Computed values

r2SCAN meta-GGA run on cesium sodium thallium fluoride (Cs2NaTlF6) (Fm-3m) finished: electric field gradient Vzz at Cs = 0.00 ×10²¹ V/m², electric field gradient Vzz at Na = 0.00 ×10²¹ V/m², electric field gradient Vzz at Tl = 0.00 ×10²¹ V/m², electric field gradient Vzz at F = 9.75 ×10²¹ V/m², electric field gradient asymmetry η at the fluorine nucleus = 0.00
r2SCAN meta-GGA run on scandium iridium aluminum boride (Sc2Ir5AlB2) (P4/mbm) finished: electric field gradient Vzz at Sc = -1.16 ×10²¹ V/m², electric field gradient asymmetry η at the scandium nucleus = 0.71, Sc NQCC (absolute value) = 6.19 MHz, highest Sc NQR frequency = 1.26 MHz, electric field gradient Vzz at Al = 1.27 ×10²¹ V/m², electric field gradient asymmetry η at the aluminum nucleus = 0.00
r2SCAN+U run on cesium lanthanum plutonium oxide (Cs2LaPuO6) (Fm-3m) finished: electric field gradient Vzz at Cs = 0.00 ×10²¹ V/m², electric field gradient Vzz at La = -0.03 ×10²¹ V/m², electric field gradient asymmetry η at the lanthanum nucleus = 0.00, La NQCC (absolute value) = 0.150 MHz, highest La NQR frequency = 0.032 MHz, electric field gradient Vzz at Pu = 0.00 ×10²¹ V/m²
r2SCAN meta-GGA run on strontium calcium germanide (SrCaGe) (P-62m) finished: electric field gradient Vzz at Sr = 6.81 ×10²¹ V/m², electric field gradient asymmetry η at the strontium nucleus = 0.13, Sr NQCC (absolute value) = 50.2 MHz, highest Sr NQR frequency = 8.36 MHz, electric field gradient Vzz at Ca = 1.42 ×10²¹ V/m², electric field gradient asymmetry η at the calcium nucleus = 0.28
r2SCAN meta-GGA run on intermetallic YZn11Ga (C2/m) finished: electric field gradient Vzz at Y = 1.55 ×10²¹ V/m², electric field gradient asymmetry η at the yttrium nucleus = 0.31, electric field gradient Vzz at Ga = -2.35 ×10²¹ V/m², electric field gradient asymmetry η at the gallium nucleus = 0.39, Ga NQCC (absolute value) = 9.72 MHz, highest Ga NQR frequency = 4.98 MHz
r2SCAN+rVV10 run on Sr4NTe2 (I4/mmm) finished: electric field gradient Vzz at N = 1.41 ×10²¹ V/m², electric field gradient asymmetry η at the nitrogen nucleus = 0.00, N NQCC (absolute value) = 0.695 MHz, highest N NQR frequency = 0.521 MHz, electric field gradient Vzz at Te = -6.75 ×10²¹ V/m², electric field gradient asymmetry η at the tellurium nucleus = 0.00
r2SCAN meta-GGA run on intermetallic Pd2Au3Zn4 (C2/m) finished: electric field gradient Vzz at Pd = 4.88 ×10²¹ V/m², electric field gradient asymmetry η at the palladium nucleus = 0.30, Pd NQCC (absolute value) = 77.8 MHz, highest Pd NQR frequency = 22.9 MHz
r2SCAN meta-GGA run on intermetallic Fe2TiGa (P4/mmm) finished: electric field gradient Vzz at Ga = 5.78 ×10²¹ V/m², electric field gradient asymmetry η at the gallium nucleus = 0.00, Ga NQCC (absolute value) = 23.9 MHz, highest Ga NQR frequency = 11.9 MHz
r2SCAN meta-GGA run on calcium platinum germanide (Ca5Pt2Ge) (I4/mcm) finished: electric field gradient Vzz at Ge = 1.17 ×10²¹ V/m², electric field gradient asymmetry η at the germanium nucleus = 0.00, Ge NQCC (absolute value) = 5.52 MHz, highest Ge NQR frequency = 0.920 MHz
r2SCAN meta-GGA run on platinum germanide (Pt3Ge) (Cmcm) finished: electric field gradient Vzz at Ge = -10.1 ×10²¹ V/m², electric field gradient asymmetry η at the germanium nucleus = 0.19, Ge NQCC (absolute value) = 48.1 MHz, highest Ge NQR frequency = 7.99 MHz
r2SCAN meta-GGA run on LaPd6In6 (Immm) finished: electric field gradient Vzz at La = -7.18 ×10²¹ V/m², electric field gradient asymmetry η at the lanthanum nucleus = 0.29, La NQCC (absolute value) = 35.8 MHz, highest La NQR frequency = 7.60 MHz
r2SCAN meta-GGA run on lanthanum gallium aluminum silicide (La2GaAl2Si) (P-6m2) finished: electric field gradient Vzz at La = 3.62 ×10²¹ V/m², electric field gradient asymmetry η at the lanthanum nucleus = 0.00, La NQCC (absolute value) = 18.0 MHz, highest La NQR frequency = 3.86 MHz, electric field gradient Vzz at Ga = 2.56 ×10²¹ V/m², electric field gradient asymmetry η at the gallium nucleus = 0.00
r2SCAN+rVV10 run on potassium thallium silver chloride (KTlAgCl3) (P2_1/m) finished: electric field gradient Vzz at Ag = -2.80 ×10²¹ V/m², electric field gradient asymmetry η at the silver nucleus = 0.25
r2SCAN meta-GGA run on intermetallic CaNi2Sn2 (I4/mmm) finished: electric field gradient Vzz at Ca = -0.67 ×10²¹ V/m², electric field gradient asymmetry η at the calcium nucleus = 0.00, Ca NQCC (absolute value) = 0.661 MHz, highest Ca NQR frequency = 0.142 MHz, electric field gradient Vzz at Ni = -0.07 ×10²¹ V/m², electric field gradient asymmetry η at the nickel nucleus = 0.00
r2SCAN meta-GGA run on vanadium rhodium silicide (V6RhSi) (Pm-3) finished: electric field gradient Vzz at V = -2.46 ×10²¹ V/m², electric field gradient asymmetry η at the vanadium nucleus = 0.08, V NQCC (absolute value) = 3.09 MHz, highest V NQR frequency = 0.662 MHz, electric field gradient Vzz at Rh = 0.00 ×10²¹ V/m², electric field gradient Vzz at Si = 0.00 ×10²¹ V/m²
r2SCAN+rVV10 run on sodium yttrium bromide (P2_1/c) finished: electric field gradient Vzz at Y = -1.12 ×10²¹ V/m², electric field gradient asymmetry η at the yttrium nucleus = 0.46